compound & case & functional & remark & result \\
\hline
amorphous Si2N2O & Cl on N's site & hybrid DFT (HSE06) & this method failed its lab check in oxides; a learned potential made the glass; the carrier often lies away from the defect & standard deviation of the (+2/+1) trap level above EV among sites 0.53 eV; standard deviation of the (+1/0) trap level above EV among sites 0.63 eV \\
amorphous AlN & Hf on Al's site & hybrid DFT (HSE06) & this method failed its lab check in oxides; a learned potential made the glass & standard deviation of the (+1/0) trap level above EV among sites 0.27 eV; standard deviation of the (0/-1) trap level above EV among sites 0.24 eV \\
amorphous Al2O3 & interstitial Ag & hybrid DFT (HSE06) & this method failed its lab check; a learned potential made the glass; often metastable & standard deviation of the (+3/+2) trap level above EV among sites 0.32 eV \\
amorphous O₆₆.₆₇Hf₁₆.₆₇Si₁₆.₆₇ & Si_Hf defect & hybrid DFT (HSE06) & this method failed its lab check; a learned potential made the glass; the carrier often lies away from the defect & standard deviation of the (+1/0) trap level above EV among sites 0.12 eV; standard deviation of the (0/-1) trap level above EV among sites 0.27 eV; standard deviation of the (-1/-2) trap level above EV among sites 0.51 eV \\
amorphous O₆₀Ga₄₀ & Au_Ga defect & hybrid DFT (HSE06) & this method failed its lab check; a learned potential made the glass & standard deviation of the (+1/0) trap level above EV among sites 0.16 eV; standard deviation of the (0/-1) trap level above EV among sites 0.20 eV; standard deviation of the (-1/-2) trap level above EV among sites 0.20 eV; standard deviation of the (0/-2) trap level above EV among sites 0.19 eV \\
amorphous O₇₁.₄₃Nb₂₈.₅₇ & Oᵢ defect & hybrid DFT (HSE06) & this method failed its lab check; a learned potential made the glass & standard deviation of the (+1/0) trap level above EV among sites 0.23 eV; standard deviation of the (0/-1) trap level above EV among sites 0.34 eV; standard deviation of the (-1/-2) trap level above EV among sites 0.13 eV; standard deviation of the (0/-2) trap level above EV among sites 0.21 eV \\
amorphous O₆₆.₆₇Zr₃₃.₃₃ & Br_O defect & hybrid DFT (HSE06) & this method failed its lab check; a learned potential made the glass; the carrier often lies away from the defect & standard deviation of the (+1/-1) trap level above EV among sites 0.37 eV \\
amorphous InGaZnO4 & gold-on-indium substitution (Au_In) & hybrid DFT (HSE06) & this method failed its lab check; a learned potential made the glass & standard deviation of the (+1/0) trap level above EV among sites 0.31 eV; standard deviation of the (0/-1) trap level above EV among sites 0.25 eV; standard deviation of the (-1/-2) trap level above EV among sites 0.32 eV; standard deviation of the (0/-2) trap level above EV among sites 0.18 eV \\
amorphous N₅₇.₁₄Si₄₂.₈₆ & I_N defect & hybrid DFT (HSE06) & this method failed its lab check in oxides; a learned potential made the glass; the carrier often lies away from the defect & standard deviation of the (+2/+1) trap level above EV among sites 0.79 eV; standard deviation of the (+1/0) trap level above EV among sites 0.37 eV; standard deviation of the (0/-1) trap level above EV among sites 0.34 eV \\
amorphous O₆₆.₆₇Si₃₃.₃₃ & Tiᵢ defect & hybrid DFT (HSE06) & this method failed its lab check; a learned potential made the glass; HSE06 spreads holes too much in silica & standard deviation of the (+2/+1) trap level above EV among sites 0.29 eV; standard deviation of the (+1/0) trap level above EV among sites 0.56 eV; standard deviation of the (+2/0) trap level above EV among sites 0.31 eV \\
amorphous O₆₆.₆₇Hf₃₃.₃₃ & Gd_Hf defect & hybrid DFT (HSE06) & this method failed its lab check; a learned potential made the glass; the carrier often lies away from the defect & standard deviation of the (0/-1) trap level above EV among sites 0.19 eV \\
amorphous O₆₀Sc₄₀ & Mg_Sc defect & hybrid DFT (HSE06) & this method failed its lab check; a learned potential made the glass; the carrier often lies away from the defect & standard deviation of the (0/-1) trap level above EV among sites 0.13 eV \\
amorphous O₆₀La₂₀Al₂₀ & vanadium substitutional on Al & hybrid DFT (HSE06) & this method failed its lab check; a learned potential made the glass & standard deviation of the (+2/+1) trap level above EV among sites 0.35 eV; standard deviation of the (+1/0) trap level above EV among sites 0.36 eV; standard deviation of the (0/-1) trap level above EV among sites 0.13 eV \\
amorphous Al₄₂.₈₆O₄₂.₈₆N₁₄.₂₉ & H_O defect & hybrid DFT (HSE06) & this method failed its lab check in oxides; a learned potential made the glass & standard deviation of the (+1/0) trap level above EV among sites 0.30 eV; standard deviation of the (0/-1) trap level above EV among sites 0.73 eV; standard deviation of the (+1/-1) trap level above EV among sites 0.48 eV \\
amorphous O₆₆.₆₇Ti₃₃.₃₃ & Ptᵢ defect & hybrid DFT (HSE06) & this method failed its lab check; a learned potential made the glass; the carrier often lies away from the defect & standard deviation of the (0/-1) trap level above EV among sites 0.09 eV \\
amorphous La2O3 & interstitial N & hybrid DFT (HSE06) & this method failed its lab check; a learned potential made the glass & standard deviation of the (+1/-3) trap level above EV among sites 0.13 eV \\
amorphous O₆₀Zn₂₀Sn₂₀ & Vac_O defect & hybrid DFT (HSE06) & this method failed its lab check; a learned potential made the glass; only 3 of 6 sites gave a value; often metastable & standard deviation of the (0/-2) trap level above EV among sites 0.18 eV \\
amorphous O₅₇.₁₄Al₂₈.₅₇Mg₁₄.₂₉ & B_Al defect & hybrid DFT (HSE06) & this method failed its lab check; a learned potential made the glass; the carrier often lies away from the defect & standard deviation of the (+1/0) trap level above EV among sites 0.19 eV \\